DFT results

CaFe$_{2}$O$_{4}$ [Fd-3m, No. 227] | r2SCAN+U | unit cell volume (56 atoms) 683.2 Å³